Computed values

MACE-MPA-0 (machine-learned potential) gives PbHgSeTe [R3m] a conventional cell volume (hexagonal axes) of 373.2 Å³ and a number of atoms in the cell of 12.

r²SCAN predicts that La3FeAl3Si2 [P-62m] has a conventional cell volume (9 atoms) of 198.5 Å³.

HSE06 gives Li2LuBiTe4 [P2/m] a conventional cell volume (Z = 1) of 229.2 Å³.

r2SCAN+D3(BJ)+SOC predicts that cubic double perovskite strontium aluminum niobate has a conventional cell volume (40 atoms) of 467.9 Å³ and a volume per atom of 11.70 Å³.

PBE+D3(BJ) gives ZrTiSe4 [P2/m] a conventional cell volume of 134.2 Å³ and a number of formula units Z of 1.

r2SCAN+rVV10 predicts that HgMnSe2 [P3m1] has a conventional cell volume (4 atoms) of 95.40 Å³.

GGA-PBEsol predicts that CaHfZrN3 [P3m1] has a conventional cell volume of 74.34 Å³ and a number of formula units Z of 1.

r²SCAN predicts that BaMoO3 [P63/mmc] has a conventional cell volume of 408.9 Å³ and a number of atoms in the cell of 30.

GGA-PBEsol predicts that thallium chloroplatinate (Tl2PtCl6) [Fm-3m] has a conventional cell volume (Z = 4) of 912.2 Å³.

vdW-DF predicts that NbWN2Cl2 [Cm] has a conventional cell volume (Z = 2) of 204.4 Å³.

CHGNet 0.3.0 (machine-learned potential) predicts that antifluorite magnesium stannide [Fm-3m] has a conventional cell volume of 316.3 Å³ and a number of formula units Z of 4.

PBE+D3(BJ) predicts that lithium indium sulfide (LiInS2) [P3m1] has a conventional cell volume (4 atoms) of 88.97 Å³.

r2SCAN+rVV10 gives Mg3Rh2Cu2CdSb4 [Pm] a conventional cell volume of 476.4 Å³ and a number of formula units Z of 2.

r²SCAN predicts that Ti3SnO [Cmcm] has a conventional cell volume of 297.6 Å³ and a number of atoms in the cell of 20.

PET-OMAD-S (machine-learned potential) gives Cu2GaAlO4 [P-3m1] a conventional cell volume of 83.30 Å³ and a number of formula units Z of 1.

GGA-PBEsol predicts that KAlSeTe [I212121] has a conventional cell volume (Z = 4) of 510.9 Å³.

r²SCAN gives UReOs [Cmcm] a conventional cell volume of 435.1 Å³ and a number of formula units Z of 8.

PET-MAD-S 1.6 (machine-learned potential) predicts that zinc-blende cadmium sulphide has a conventional cell volume (Z = 4) of 203.0 Å³.

r²SCAN predicts that Cr12Ir3Rh [Fm-3] has a conventional cell volume of 778.9 Å³ and a number of atoms in the cell of 64.

HSE06 predicts that Cu4In2SnSb [Pm] has a conventional cell volume of 146.9 Å³ and a number of atoms in the cell of 8.

r²SCAN gives rutile SnO2 [P42/mnm] a conventional cell volume of 72.52 Å³ and a number of formula units Z of 2.

GGA-PBEsol predicts that HfSnGeSi3N8 [Pm] has a conventional cell volume of 179.4 Å³ and a number of atoms in the cell of 14.

r2SCAN+rVV10 predicts that AuAlSi [F-43m] has a conventional cell volume of 210.6 Å³, a number of formula units Z of 4 and a volume per atom of 17.55 Å³.

r²SCAN predicts that NiOsBe2 [Fm-3m] has a conventional cell volume (Z = 4) of 157.1 Å³.